Simulation summary

r2SCAN meta-GGA run on CaZn11 (space group I41/amd) finished: ΔE for the lowest-energy site swap of two unlike atoms = 3.42 eV